Computed values

We ran DFT-r2SCAN on a dilute solid solution of cobalt in titanium trialuminide (space group I4/mmm, tetragonal) (remark: it replaces Al; with a chemical potential of -0.34 eV for the replaced atom) and found that its heat of solution from its element is -0.08 eV. We ran DFT-r2SCAN on a dilute solid solution of manganese in RhZr6Te2 (space group P-62m, hexagonal) (remark: it replaces Rh; with a chemical potential of -2.0 eV for the replaced atom) and found that its heat of solution from its element is -0.12 eV. We ran DFT-r2SCAN on a dilute solid solution of manganese in Zr3Te (space group I-4, tetragonal) (remark: it replaces Te; with a chemical potential of -2.31 eV for the replaced atom) and found that its heat of solution from its element is 0.05 eV. We ran DFT-r2SCAN on a dilute O dopant on a C site (OC) in AlTi3C (space group Pm-3m, cubic) (remark: with a chemical potential of -2.14 eV for the replaced atom) and found that its heat of solution from its element is -5.28 eV. We ran DFT-r2SCAN on a dilute solid solution of copper in yttrium tetraboride (space group P4/mbm, tetragonal) (remark: it replaces Y; with a chemical potential of -3.23 eV for the replaced atom) and found that its heat of solution from its element is 1.33 eV.